First-principles data

| Compound | Symmetry | Theory | Result |
|---|---|---|---|
| Sr2WO4S | No. 57 | r²SCAN | unit-cell volume (Z = 4) 604.8 Å³ |
| RbAl6Si2F27 | No. 194 | r²SCAN | unit cell volume 1079 Å³; number of atoms in the cell 72; volume per atom 14.99 Å³ |
| CoNiGeSi | No. 25 | SevenNet-0 (machine-learned potential) | unit cell volume 49.02 Å³; number of atoms in the cell 4 |
| Li2Ba3Te2F4 | No. 139 | r²SCAN | unit cell volume 515.2 Å³; number of atoms in the cell 22 |
| TlYTe2 | R3m | r2SCAN+rVV10 | cell volume V (hexagonal axes, Z = 3) 415.0 Å³; volume per atom 34.58 Å³ |
| Cs2IrCl2Br4 | I4/mmm | GGA-PBEsol | unit cell volume 565.1 Å³; number of atoms in the cell 18; volume per atom 31.40 Å³ |
| GeHf2O6 | No. 21 | GGA-PBEsol | cell volume 397.9 Å³; number of formula units Z 2; volume per atom 22.11 Å³ |
| CuIn2 | No. 225 | rMS-RPBEl | unit cell volume (12 atoms) 252.0 Å³; volume per atom 21.00 Å³ |
| Li2CaGeO4 | No. 121 | MACE-MPA-0 (machine-learned potential) | volume of the unit cell 182.7 Å³; number of atoms in the cell 16 |
| Na3OCl | No. 221 | r2SCAN+rVV10 | unit-cell volume 87.80 Å³; number of formula units Z 1 |
| β-tin Si | - | GFN1-xTB (tight binding) | conventional cell volume (4 atoms) 67.27 Å³ |
| AcNbO4 | I41/a | r²SCAN | unit cell volume 367.4 Å³; number of formula units Z 4 |
| ZrO2 | No. 12 | GGA-PBEsol | conventional cell volume 352.6 Å³; number of atoms in the cell 24 |
| Sr3MgO4 | Pm-3m | DFT-LDA | cell volume V 119.4 Å³; number of formula units Z 1 |
| NaSCN | No. 62 | r²SCAN | unit-cell volume 301.0 Å³; number of atoms in the cell 16 |
| CaBe2Ge2-type PrNi2As2 | - | r²SCAN | cell volume V (10 atoms) 167.3 Å³ |
| AuOCl | No. 148 | r2SCAN+rVV10 | unit-cell volume (hexagonal axes) 1025 Å³; number of formula units Z 18; volume per atom 18.99 Å³ |
| Ba3MgO | No. 221 | DFT-LDA | cell volume 158.3 Å³; number of formula units Z 1 |
| AuAlTe2 | No. 164 | DFT-LDA | conventional cell volume (Z = 1) 93.03 Å³ |
| AgRbLi2Te2 | No. 99 | ωB97X | unit cell volume (Z = 1) 180.0 Å³ |
| MgLa2O4 | No. 74 | HSE | unit-cell volume (Z = 4) 443.7 Å³ |
| SrPd3PtAg | No. 160 | r²SCAN | unit cell volume (hexagonal axes) 331.9 Å³; number of atoms in the cell 18 |
| MgZrTe2 | No. 194 | r2SCANh | unit cell volume 200.9 Å³; number of formula units Z 2 |
| Ca3(BO3)As | No. 194 | r²SCAN | unit cell volume (16 atoms) 269.9 Å³; volume per atom 16.87 Å³ |